According to r2SCAN, orthorhombic BaYAgS<sub>3</sub> (Cmcm, No. 63) (calculated at 300 K) has a median group speed of heat-carrying modes in the direction of poorest heat conduction of 1.7 km/s and a median heat-carrier lifetime in the least thermally conductive direction of 16 ps.

At the r2SCAN level, a-Si-B-O-N (cation ratio Si:B = 53:47, N/(N+O) = 0.35) (remark: a learned potential made the glass) shows a static dielectric constant of 4.906.

According to HSE12s, CaIrPtSi2 (P4/nmm) has a calculated band gap E<sub>g</sub> of 0.00 eV.

At the r2SCAN level, Mg2NbN3 (C2/c) shows a r2SCAN Boltzmann-transport lattice thermal conductivity κ<sub>l</sub> along the best-conducting direction at room temperature of 31.97 W/mK.

At the MACE-MPA-0 (machine-learned potential) level, Ta2Mn2Ir3Rh (Fmmm) shows a lowest optical-branch frequency at the BZ center (negative for an imaginary mode) of 64.88 cm-1.

According to HSE06 + SOC, arsenopyrite-type RuAsS has an undoped Seebeck coefficient at 900 K in the density-of-states scattering model of 95 uV/K.

According to r2SCAN with HSE06 band edges, O vacancy in tetragonal YOF (P4/nmm) (remark: further charges may be stable) has a zero-phonon line for hole capture in charge state +1 of 4.11 eV, a reorganization energy for hole capture by the q = +1 defect of 1.74 eV, a ⟨ħω⟩ (h⁺ capture, initial q = +1) of 44 meV, a lower bound on the Huang–Rhys factor S for hole capture in charge state +1 of 39.6, a ΔE<sub>b</sub> (classical, nonradiative hole capture, q = +1) of 0.81 eV and an emission maximum assuming radiative hole capture by a center of charge +1 of 2.37 eV.

According to r2SCAN, monoclinic KSb(SO<sub>4</sub>)<sub>2</sub> (P2<sub>1</sub>/c, No. 14) has a 3p orbital population per S atom (occupied states) of 1.3, a DOS-weighted average of E − E<sub>VBM</sub> over occupied S 3p states of -5.95 eV, a 2p orbital population per O atom (occupied states) of 4.9 and a DOS-weighted average of E − E<sub>VBM</sub> over occupied O 2p states of -2.81 eV.

According to r2SCAN + SOC, negative charge carriers (e⁻) in triclinic ordered Ga<sub>1.5</sub>Al<sub>0.5</sub>O<sub>3</sub> (P-1, No. 2) has a maximum power factor divided by relaxation time at room temperature of 2.3 ×10¹⁰ W/(m K² s), a maximum power factor divided by relaxation time at 600 K of 6.3 ×10¹⁰ W/(m K² s) and a maximum power factor divided by relaxation time at 900 K of 11 ×10¹⁰ W/(m K² s).

According to PBEsol, Cs6Au4BrCl (I4/mmm) (remark: without LO-TO splitting) has a maximum zone-center phonon frequency (no LO-TO splitting) of 103 cm-1.

According to HSE06 + SOC, electrons in BaCa2Te3 (P-3m1) has a maximum power factor divided by relaxation time at room temperature of 10 ×10¹⁰ W/(m K² s), a maximum power factor divided by relaxation time at 600 K of 27 ×10¹⁰ W/(m K² s) and a maximum power factor divided by relaxation time at 900 K of 47 ×10¹⁰ W/(m K² s).

According to r2SCAN + SOC, electrons in montroydite (HgO) (Pnma) has a maximum power factor divided by relaxation time at room temperature of 11 ×10¹⁰ W/(m K² s), a maximum power factor divided by relaxation time at 600 K of 26 ×10¹⁰ W/(m K² s) and a maximum power factor divided by relaxation time at 900 K of 41 ×10¹⁰ W/(m K² s).

At the r2SCAN level, the tetragonal Ti<sub>8</sub>PdZn<sub>3</sub>(100) surface (P4/mmm, No. 123) (Ti<sub>4</sub>PdZn-terminated, with Ti<sub>4</sub>Zn<sub>2</sub> beneath and, on the other side, Ti<sub>4</sub>Zn<sub>2</sub>-terminated, with Ti<sub>4</sub>PdZn beneath) shows a mean specific surface energy of 2.17 J/m2 and an average isotropic surface stress (positive = tensile) of 2.8 N/m.

According to r2SCAN + SOC, orthorhombic NbVNi (Imma, No. 74) has a magnetization due to electron spin of 0.23 T.

At the r2SCAN+rVV10 level, the rhombohedral LaBN<sub>2</sub>(10-11) surface (R-3c, No. 167) shows a specific surface energy of 1.44 J/m2.

At the r2SCAN with HSE06 band edges level, a fluorine monovacancy (V<sub>F</sub>) in orthorhombic strontium magnesium tetrafluoride (Cmc2<sub>1</sub>, No. 36) (Wyckoff position 4a (0, 0.47, 0.39)) shows a transition level ε(+1/0) measured from the VBM of 7.67 eV, a transition level ε(+1/0) measured down from the CBM of 1.45 eV, a transition level ε(0/-1) measured from the VBM of 7.94 eV and a transition level ε(0/-1) measured down from the CBM of 1.18 eV.

At the HSE06 + SOC level, negative charge carriers (e⁻) in tetragonal AgCd<sub>2</sub>AlO<sub>4</sub> (I-42m, No. 121) shows a thermopower S with 1e+18 carriers/cm³ at 900 K of -475 uV/K, a thermopower S with 1e+19 carriers/cm³ at 900 K of -281 uV/K and a thermopower S with 1e+20 carriers/cm³ at 900 K of -114 uV/K.

According to r2SCAN with HSE06 band edges, a native nitrogen interstitial (N<sub>i</sub>) in monoclinic La<sub>2</sub>GaN<sub>3</sub> (C2/c, No. 15) (remark: further charges may be stable) has a ZPL position for electron capture by a center of charge +1 of 1.56 eV and an emission FWHM at room temperature for electron capture in charge state +1 of 0.52 eV.

At the r2SCAN level, orthorhombic Y<sub>2</sub>AgIn<sub>2</sub> (Amm2, No. 38) shows a reflectance at a wavelength of 450 nm of 44 %, a reflectance at a wavelength of 550 nm of 46 %, a reflectance at a wavelength of 633 nm of 50 % and a reflectance at a wavelength of 650 nm of 49 %.

At the r2SCAN level, LuGa3SiGe3O14 (C2/m) shows a harmonic mean of the directional hole effective masses of 2.119 m0 and a maximum phonon frequency at Γ (simulation cell) of 958.6 cm-1.

According to r2SCAN, La3Ni3Si (C2/m) has an atomic volume of 22.0 Å³ per atom.

According to r2SCAN, AcCuOTe (P4/nmm) (-1% biaxial strain in the (001) plane) has an atomic volume of 21.7 Å³ per atom.

According to r2SCAN+rVV10, rhombohedral Cs<sub>6</sub>HgCl<sub>8</sub> (R-3, No. 148) has an in-plane electron effective mass m*<sub>ab</sub> of 5.1 m0 and an electron mass parallel to the c-axis of 3.0 m0.

According to PBEsol, M'-type gadolinium orthotantalate (under biaxial strain of -2% in the (001) plane) has a max. atomic spin moment m<sub>s</sub> of 6.869 μB, a strain energy per atom of 8.884 meV atom⁻¹ and a mean biaxial stress (tension positive) of -5.912 GPa.